Computed values

Co2 Cu1 Ir1 Zr8 in C222 by r2SCAN → μ0M 0.021 T, spin polarisation at the Fermi level -1 %
Ta3W4 in I4/mmm by Eliashberg theory (on r2SCAN's linear response, with PBEsol's spin-orbit correction) → Sommerfeld coefficient γ (r2SCAN, SOC-corrected where applicable) 11.74 mJ/(mol K²), r2SCAN superconducting critical temperature from the anisotropic Eliashberg equations with any spin–orbit coupling (SOC) correction applied 0.0 K, electron-phonon mass enhancement parameter λ 0.281, isotropic Eliashberg Tc (r2SCAN, SOC-corrected where applicable) 0.0 K, product λ⟨ω²⟩ of EPC constant and mean square phonon frequency in r2SCAN, with any SOC correction 98 meV², ω_log 16.8 meV
Li6CoO4 in P42/nmc, at 300 K by r2SCAN+U → size of cubic forces relative to harmonic forces in per cent for classical thermal motion 20, percentage contribution of four-phonon processes to the scattering of heat-carrying phonons 7, percentage contribution of tunneling to thermal conductivity 12
Cl6 Ga1 Sb1 in P2_1/c by r2SCAN+rVV10 → single-crystal elastic constant C44 5.0 GPa, single-crystal elastic constant C55 5.3 GPa, single-crystal elastic constant C66 7.5 GPa, single-crystal elastic constant C15 -0.5 GPa, single-crystal elastic constant C25 0.4 GPa, single-crystal elastic constant C35 0.2 GPa
Mn1 Na2 O6 Pd2 in C2/m by r2SCAN+U → E_form -1.28 eV atom⁻¹
Cd3 Te8 Zn5 in R3m, at a pressure of 1.5 GPa by PET-OMAD-S+D3(BJ) (machine-learned potential) → cell volume per atom 28.3 A^3/atom
Bi2 Ge2 S5 in P-3m1 by HSE06 → calculated band gap 0.98 eV
C2H8I6N4S2 in C2/c by r2SCAN+rVV10 → energy above the hull (EAH) 70 meV per atom, cohesive energy (E_coh) 3.31 eV atom⁻¹, theoretical density 3.52 g/cm^3, formation energy with SOC -0.212 eV atom⁻¹
C3 Mo1 Ta1 Ti1 in C2/m by PET-OMat-S (machine-learned potential) → polycrystalline shear wave velocity 4.377 km/s, θD^el 658.4 K
Ag1 Au1 O4 Sr2 in C2/m by r2SCAN → Ag-projected mean phonon frequency 110 cm⁻¹, Sr-projected mean phonon frequency 133 cm⁻¹, Au-projected mean phonon frequency 139 cm⁻¹, O-projected mean phonon frequency 381 cm⁻¹
Cu2 Hf3 Mo1 in Cmmm by r2SCAN → average surface energy of the equilibrium crystal shape 2.021 J/m2, flatness of the Wulff polyhedron 1.08, elongation of the equilibrium crystal shape 1.03, Wulff crystal sphericity 0.95, ΔEf (5 nm particle) 0.159 eV atom⁻¹
Mg1 O2 Zn1 in I4_1/amd by r2SCAN → E_form -2.26 eV atom⁻¹
Br6 F3 La1 Lu1 Y1 in Cm by rVV10 → electron band mass 0.88 mₑ
C15H8F2O in Pmn21 by r2SCAN+rVV10 → energy above the hull (EAH) 326 meV per atom, cohesive energy (E_coh) 5.46 eV atom⁻¹, theoretical density 1.47 g/cm^3
IrCu4Zn4 in I4/mmm by r2SCAN → density of states at the Fermi energy including spin-orbit interaction 0.33 per eV per atom, atomization energy per atom with SOC 3.20 eV atom⁻¹
O4 Os1 Tl1 in I4_1/a by r2SCAN → maximum local magnetic moment 0.29 μ_B, μ0M 0.00 T, spin polarization ratio at the Fermi energy (absolute value) 0.00 %, ferromagnetic stabilization energy relative to the lowest competing magnetic order -10.6 meV per magnetic atom